DFT results

TeS7 (Cm, #8) by r²SCAN => cell volume per atom 31.4 Å3/atom
Ca4S3O (Pm-3m) by revPBE+D3(BJ) => cell volume per atom 20.4 Å3/atom